DFT results

| Formula | Space group | Method | Transport spin polarisation [%] |
|---|---|---|---|
| Rb₃Cu₂InF₉ | C2/m | r2SCAN+U | -100 |
| Cs₂RbNiBr₆ | P3̄m1 | r2SCAN+U+rVV10 | 100 |
| Na₃Tl₃IrO₈ | R3̄m | DFT (r2SCAN) | -100 |
| FeHC₅O₄ | C2/m | DFT (r2SCAN) | -100 |